Computed values

Q: What does r2SCAN meta-GGA give for diniobium nitride (Nb2N) (space group Pnnm, no. 58)?
A: The calculated density is 8.22 g/cm3, the energy relative to the most stable decomposition products is 37 meV atom⁻¹, the E_coh per atom is 6.90 eV/atom and the DOS at EF is 0.46 per eV per atom.
As measured, Nb2N (hexagonal, P63/mmc) has a density of 8.31 g/cm³ (theoretical density).

Task: estimate the DFT (PBE) result for Fe3CoB2 (space group Fmm2, no. 42).
Answer: calculated density 7.73 g/cm3, energy relative to the most stable decomposition products 1 meV atom⁻¹, E_coh per atom 5.68 eV/atom and DOS at EF 0.72 per eV per atom

Task: estimate the DFT (PBEsol) result for NaCl-type sodium bromide.
Answer: calculated density 3.276 g/cm3, mean nearest-neighbour distance 2.965 Å, unit-cell parameter a 5.931 Å and average distance from the Br site to its 6 nearest neighbors 2.965 Å
Measurements on it find a density of 3.2 g/cm³ (cubic, 298 K) and a = 5.96 Å (rock-salt (B1), 298 K).

Q: What does r2SCAN meta-GGA give for LaFe3CoB4 (space group Pc, no. 7) (NM calculation)?
A: The calculated density is 7.17 g/cm3, the E_coh per atom is 5.53 eV/atom and the DOS at EF is 0.113 per eV per atom.

Q: What does r²SCAN+rVV10 give for TlLaHf2S6 (space group Pmc2_1, no. 26)?
A: The calculated density is 6.39 g/cm3, the energy relative to the most stable decomposition products is 37 meV atom⁻¹ and the E_coh per atom is 5.62 eV/atom.

Task: estimate the r2SCAN meta-GGA result for Al3BC3 (space group P6_3, no. 173).
Answer: calculated density 2.89 g/cm3, energy relative to the most stable decomposition products 72 meV atom⁻¹ and E_coh per atom 5.84 eV/atom
In experiments on Al3BC3 (phase not stated), the density is 2.58 g/cm³ (ceramic).

Q: What does r²SCAN+U give for Cs2Fe4O9 (space group P-3m1, no. 164)?
A: The calculated density is 4.09 g/cm3.

Q: What does r²SCAN+U give for Ni2Fe2Tc2O9 (space group P-3c1)?
A: The calculated density is 6.06 g/cm3 and the energy relative to the most stable decomposition products is 49 meV atom⁻¹.

Task: estimate the r2SCAN meta-GGA result for strontium germanate (SrGeO3) (space group Pm-3m, no. 221).
Answer: calculated density 6.27 g/cm3
Experimentally, SrGeO3 (triclinic, P-1) has a density of 4.47 g/cm³ (direct density measurement).

Task: estimate the r²SCAN+rVV10 result for Ni2FeCl7 (space group P-1).
Answer: calculated density 3.35 g/cm3, energy relative to the most stable decomposition products 29 meV atom⁻¹ and E_coh per atom 3.50 eV/atom

Q: What does DFT (PBE) give for Mg2FeWO6 (space group R3, no. 146)?
A: The calculated density is 5.89 g/cm3, the energy relative to the most stable decomposition products is 89 meV atom⁻¹ and the E_coh per atom is 5.63 eV/atom.

Q: What does DFT (PBE) give for BaPdH3 (space group Pm-3m)?
A: The calculated density is 6.45 g/cm3, the energy relative to the most stable decomposition products is -29 meV atom⁻¹, the E_coh per atom is 2.95 eV/atom and the DOS at EF is 0.16 per eV per atom.